Simulation summary

formula & symmetry & theory & volume [Å³ per atom] \\
\hline
CaGe2P2 & C2/m & r2SCAN+rVV10 & 20 \\